First-principles data

| Formula | Space group | System | Method | Calculated E_gap [eV] |
|---|---|---|---|---|
| F6NiRu | No. 148 | - | r2SCAN+U | 0.7 |
| F6SbTl3 | No. 146 | - | HSE06 | 4.3 |
| Co2CrMn | No. 123 | - | r2SCAN | 0.0 |
| NaCSO3Cl3·H2O | P21/c | - | HSE06 | 6.3 |
| ordered Hf0.5Zr0.5 | No. 187 | +1% biaxial strain in the (0001) plane | LDA | 0.0 |
| TiSn4O10 | P-1 | - | DD-r2SCANH with spin-orbit coupling | 4.6 |
| SrMgSn(PO4)2 | P-1 | - | HSE06 | 4.6 |
| CoTi2Cu2 | P-3m1 | - | PBEsol+DMFT | 0.0 |